First-principles data

monoclinic KNaAu2O4 (P2/m) by r2SCAN+rVV10 -> unit cell volume (8 atoms) 125.8 Å³